Calculated properties

Q: What does rev-vdW-DF2 give for rock-salt rubidium iodide?
A: The total magnetic moment per formula unit is 0.00 μB.

Q: What does r2SCAN+rVV10 give for Ca3GeSe4 (R3m)?
A: The magnetic moment per formula unit is 0.00 μB.

Task: estimate the r2SCAN+rVV10 result for CsAgTe (Pmma).
Answer: magnetic moment 0.00 μB per formula unit

Task: estimate the DFT-r2SCAN result for ZrGa2 (Cmmm).
Answer: net magnetic moment 0.00 μB/formula unit

Q: What does r2SCAN+rVV10 give for BaMg2P2 (P-3m1)?
A: The net moment per formula unit is 0.00 μB.

Q: What does DFT-r2SCAN give for TmNi2Sn (Fm-3m) (remark: 4f moments left out)?
A: The total magnetic moment is 0.00 μB/formula unit.

Task: estimate the r2SCAN+D4 result for TiCCl4F4 (P-1).
Answer: net magnetic moment 0.00 μB per formula unit

Task: estimate the DFT-r2SCAN result for PrFeS3 (Pm-3m) (remark: another spin order may be lower).
Answer: magnetic moment 5.36 μB/formula unit

Q: What does MS2 give for InMnGaH6 (P312) (remark: another spin order may be lower)?
A: The net magnetic moment per f.u. is 1.00 μ_B.

Q: What does DFT-r2SCAN give for SrSnS2 (Fd-3m)?
A: The magnetic moment is 0.00 μB per formula unit.

Q: What does DFT-r2SCAN give for NaPd3H (Pm-3m)?
A: The total spin moment per formula unit is 0.00 μB.

Q: What does DFT-r2SCAN give for K6PaO6 (R-3)?
A: The total magnetic moment is 1.00 μB per formula unit.